With GGA-PBEsol, we obtain for ordered YSc0.5Al0.5N2 (P4mm) a volume of the unit cell (8 atoms) of 99.10 Å³.
Calculations on intermetallic Co3Ni (P-6m2) with MEAM (force field) yield a volume of the unit cell (4 atoms) of 44.08 Å³.
Calculations on intermetallic Ba2In2Sn7 (C2/m) with r²SCAN yield a volume of the unit cell of 717.4 Å³ and a number of formula units Z of 2.
With GAM, we obtain for calcium niobium titanium oxide (Ca3Nb2TiO9) (P-3m1) a volume of the unit cell of 190.5 Å³, a number of formula units Z of 1 and a volume per atom of 12.70 Å³.
Calculations on rubidium copper oxide (RbCuO2) (Cmcm) with r²SCAN yield a volume of the unit cell (16 atoms) of 311.4 Å³.
Calculations on CuAgZn4Al2Se8 (Cm) with PET-OMat-S+D3(BJ) (machine-learned potential) yield a volume of the unit cell of 731.0 Å³, a number of formula units Z of 2 and a volume per atom of 22.84 Å³.
With PET-MAD-S 1.6 (machine-learned potential), we obtain for CuAgHgSnSe4 (I-4) a volume of the unit cell of 422.6 Å³ and a number of atoms in the cell of 16.
Calculations on KLi2As (Pmmn) with r²SCAN yield a volume of the unit cell (8 atoms) of 186.1 Å³.
With MS2, we obtain for Bi4Se4IBr3 (Pm) (remark: doubtful: it relaxed to a cell whose proportions differ from the given one's by over 8%) a volume of the unit cell of 387.7 Å³, a number of formula units Z of 1 and a volume per atom of 32.31 Å³.
With GGA-PBEsol, we obtain for ZnNbVO6 (Cm) a volume of the unit cell (18 atoms) of 207.3 Å³.
With GGA-PBEsol, we obtain for intermetallic V2CuGa (P2_1/m) a volume of the unit cell (8 atoms) of 103.7 Å³.
With r²SCAN, we obtain for strontium magnesium titanium nitride (Sr3MgTiN4) (Pnna) a volume of the unit cell of 608.4 Å³, a number of formula units Z of 4 and a volume per atom of 16.90 Å³.
With GGA-PBEsol, we obtain for InPO4 (I-4) a volume of the unit cell of 209.1 Å³ and a number of formula units Z of 2.
Calculations on Sn3GeO4 (Cm) with rev-vdW-DF2 yield a volume of the unit cell of 274.7 Å³ and a number of formula units Z of 2.
With HSE, we obtain for chromium phosphide (CrP4) (C2/c) a volume of the unit cell (Z = 4) of 290.5 Å³ and a volume per atom of 14.52 Å³.
Calculations on silver gallium sulfide (AgGaS2) (P3m1) with vdW-DF3-opt1 yield a volume of the unit cell of 74.54 Å³ and a number of formula units Z of 1.